Ir3La (No. 166) | SCAN | cell volume V (hexagonal axes, 36 atoms): 644.2 Å³ | volume per atom: 17.89 Å³
rutile TiO2 (No. 136) | AM05 | cell volume (6 atoms): 62.47 Å³
AgLi2I3 (No. 164) | optB86b-vdW | volume of the unit cell: 162.5 Å³ | number of atoms in the cell: 6
Dy2CuGe4O12 (P-1) | r2SCAN+U | unit-cell volume: 250.4 Å³ | number of atoms in the cell: 19
C14 Al2Hf (No. 194) | r2SCAN+D3(BJ) | volume of the conventional unit cell: 202.1 Å³ | number of atoms in the cell: 12
In3Ag3Zr2 (No. 47) | r²SCAN | volume of the unit cell (8 atoms): 163.2 Å³
NbTaN2 (No. 44) | SevenNet-l3i5+D3(BJ) (machine-learned potential) | volume of the conventional unit cell (8 atoms): 85.77 Å³ | volume per atom: 10.72 Å³
hexagonal-diamond Ge (No. 194) | Tersoff (force field) | cell volume: 90.49 Å³ | number of atoms in the cell: 4